Sc4RhGe8 (Pmm2)
functional: r2SCAN
resistivity times mean free path along worst axis: 49.0 ×10⁻¹⁶ Ω m²

TiMoGa6 (P4/mmm, tetragonal)
functional: r2SCAN
resistivity times mean free path along worst axis: 31.2 ×10⁻¹⁶ Ω m²

CoNi5 (C2/m)
functional: r2SCAN
resistivity times mean free path along worst axis: 8.55 ×10⁻¹⁶ Ω m²
spin polarisation of current: 50 %

Ba6Rh2PdAu (R3, rhombohedral)
functional: r2SCAN
resistivity times mean free path along worst axis: 42.7 ×10⁻¹⁶ Ω m²

Lu5Ni2In4 (Pbam, orthorhombic)
functional: r2SCAN
resistivity times mean free path along worst axis: 46.3 ×10⁻¹⁶ Ω m²

Zr2Ag2Al (Cmmm, orthorhombic)
functional: r2SCAN
resistivity times mean free path along worst axis: 43.7 ×10⁻¹⁶ Ω m²

Hf3Fe8In (R3m, rhombohedral)
functional: r2SCAN
resistivity times mean free path along worst axis: 21.1 ×10⁻¹⁶ Ω m²
spin polarisation of current: 47 %

V4C3S (P63/mmc)
functional: r2SCAN
resistivity times mean free path along worst axis: 22.9 ×10⁻¹⁶ Ω m²

PdPtAu2Sn6 (P21/c, monoclinic)
functional: r2SCAN
resistivity times mean free path along worst axis: 24.3 ×10⁻¹⁶ Ω m²

Hf2Pd2Cu2InGa (P-4m2, tetragonal)
functional: r2SCAN
resistivity times mean free path along worst axis: 19.3 ×10⁻¹⁶ Ω m²

tetradymite-type Hf2PTe2
functional: r2SCAN+rVV10
resistivity times mean free path along worst axis: 119 ×10⁻¹⁶ Ω m²

RhZn15 (P-6m2, hexagonal)
functional: r2SCAN
resistivity times mean free path along worst axis: 13.9 ×10⁻¹⁶ Ω m²

Mg2Rh3Te (P-3m1, trigonal)
functional: r2SCAN
resistivity times mean free path along worst axis: 17.1 ×10⁻¹⁶ Ω m²
spin polarisation of current: 50 %

Y4SiTe2Se (P2/m)
functional: r2SCAN+rVV10
resistivity times mean free path along worst axis: 36.1 ×10⁻¹⁶ Ω m²

Ni3Cu3In2 (Pmmm, orthorhombic)
functional: r2SCAN
resistivity times mean free path along worst axis: 16.4 ×10⁻¹⁶ Ω m²

Y3Pt2Zn3 (P-62m)
functional: r2SCAN
resistivity times mean free path along worst axis: 27.8 ×10⁻¹⁶ Ω m²

TaV4Sb4 (I4/m, tetragonal)
functional: r2SCAN
resistivity times mean free path along worst axis: 72.6 ×10⁻¹⁶ Ω m²

Sr2RhAgC (P4/mmm, tetragonal)
functional: r2SCAN
resistivity times mean free path along worst axis: 71.1 ×10⁻¹⁶ Ω m²

ScAuAl (P-62m, hexagonal)
functional: r2SCAN
resistivity times mean free path along worst axis: 42.9 ×10⁻¹⁶ Ω m²

YFe2Si2B (P4/mmm, tetragonal)
functional: r2SCAN
resistivity times mean free path along worst axis: 23.2 ×10⁻¹⁶ Ω m²
spin polarisation of current: 37 %

Sr3Ca7Ag4 (C2/m)
functional: r2SCAN
resistivity times mean free path along worst axis: 30.1 ×10⁻¹⁶ Ω m²

Pd6Cu2Zn (C2/m)
functional: r2SCAN
resistivity times mean free path along worst axis: 17.3 ×10⁻¹⁶ Ω m²

D022-TiGa3 (I4/mmm)
functional: r2SCAN
resistivity times mean free path along worst axis: 15.1 ×10⁻¹⁶ Ω m²

La2YRh (Cmcm, orthorhombic)
functional: r2SCAN
resistivity times mean free path along worst axis: 34.8 ×10⁻¹⁶ Ω m²
spin polarisation of current: 10 %

Sr4AgZn (P4/mmm)
functional: r2SCAN
resistivity times mean free path along worst axis: 19.1 ×10⁻¹⁶ Ω m²

Pd2RuTe2 (Ibam, orthorhombic)
functional: r2SCAN
resistivity times mean free path along worst axis: 30.6 ×10⁻¹⁶ Ω m²

Sr3Zn4Ge4 (Immm, orthorhombic)
functional: r2SCAN
resistivity times mean free path along worst axis: 181 ×10⁻¹⁶ Ω m²